Within DFT (r2SCAN), Au3 La1 Y1 in #129 is found to have a unit-cell volume (Z = 2) of 234.4 Å³ and a volume per atom of 23.44 Å³. Within SCAN, W3Sn in Pm-3n is found to have a cell volume (Z = 2) of 130.2 Å³. Pd3 S1 Se2 in #135 was studied in DFT (r2SCAN), where its conventional cell volume (48 atoms) equals 920.2 Å³. Within DFT (r2SCAN), ordered K0.5Rb0.5UO3 in #225 is found to have a volume of the unit cell of 643.0 Å³ and a number of atoms in the cell of 40. Within DFT (r2SCAN), Pb2SnS2Se in P-3m1 is found to have a unit-cell volume (6 atoms) of 161.1 Å³. CsTaAs2 in C2/c was studied in r2SCAN+rVV10, where its unit cell volume (Z = 4) equals 573.6 Å³. B2 Co2 La1 in #139 was studied in PET-MAD-S 1.6 (machine-learned potential), where its unit-cell volume equals 131.1 Å³ and its number of formula units Z equals 2. H1 Na1 O1 in #36 was studied in DFT (r2SCAN), where its unit cell volume equals 118.6 Å³, its number of atoms in the cell equals 12 and its volume per atom equals 9.884 Å³.